TiGaN (#123) by r²SCAN => crystal density 5.44 g/cm3, energy above the convex hull of competing phases 222 meV/atom, cohesive energy per atom 5.18 eV per atom, density of states at the Fermi energy 0.38 per eV per atom
Ni3Pd (I4/mmm) by HSE06 => elastic stiffness c13 118.2 GPa, elastic stiffness c33 207.6 GPa, elastic stiffness c44 85.96 GPa, highest spin moment of any atom 1.107 μ_B, polycrystalline Poisson's ratio ν (Hill average) 0.319, polycrystalline P-wave velocity 4.890 km s⁻¹
Li<sub>2</sub>P<sub>2</sub>S<sub>6</sub> (#12) by HSE06 => calculated smallest direct band-gap energy E<sub>g</sub>,dir 3.24 eV, calculated fundamental gap including spin–orbit effects 2.87 eV
zinc-blende MnS, temp. 300 K by r²SCAN => force from third-order IFCs as % of that from second-order IFCs at classical thermal displacements 24, four-phonon share of heat-carrying phonon scattering in per cent 35, percentage contribution of tunneling to thermal conductivity 1
SnZn3Se3Te (R3m) by PBEsol => mean atomic volume 27 Å3/atom
Rh<sub>5</sub>Sr<sub>2</sub>B<sub>4</sub>(133) surface (#69) by r²SCAN => WF 3.4 eV
SnCaS<sub>2</sub> (#123) by PET-OMat-S (machine-learned potential) => Debye temperature (elastic) 323.7 K
ZnSe (R3m) by r²SCAN => average LO phonon energy 31 meV
CdAg<sub>2</sub>SiO<sub>4</sub> (#82) by HSE06 with spin–orbit coupling => σ<sub>aa</sub>/τ at zero doping and T = 600 K 2.7e-05 ×10¹⁸ per Ω m s, σ<sub>aa</sub>/τ at zero doping and T = 900 K 0.0027 ×10¹⁸ per Ω m s, intrinsic c-axis conductivity per unit relaxation time (σ<sub>c</sub>/τ) at T = 600 K 2.1e-05 ×10¹⁸ per Ω m s, intrinsic c-axis conductivity per unit relaxation time (σ<sub>c</sub>/τ) at T = 900 K 0.0022 ×10¹⁸ per Ω m s
La<sub>2</sub>Se<sub>3</sub>O<sub>12</sub> (#167) by r²SCAN => average QTAIM atomic volume of La 19.7 Å3, average QTAIM atomic volume of Se 8.4 Å3, average QTAIM atomic volume of O 19.2 Å3
ordered Pd<sub>3</sub>In<sub>0.75</sub>Ga<sub>0.25</sub> (#123) by r²SCAN => spectral reflectance R(λ) at 450 nm 59 %, spectral reflectance R(λ) at 550 nm 67 %, spectral reflectance R(λ) at 633 nm 68 %, spectral reflectance R(λ) at 650 nm 67 %
InTm<sub>2</sub>Na<sub>3</sub>Se<sub>6</sub> (#12), Mg<sub>Na</sub> defect, on the 4g position, fractional coordinates 0, 0.33, 0 by HSE06 (remark: 4f levels left out) => trap level E<sub>t</sub> − E<sub>v</sub> (+1/0) 2.16 eV, trap depth E<sub>c</sub> − E<sub>t</sub> (+1/0) 0.04 eV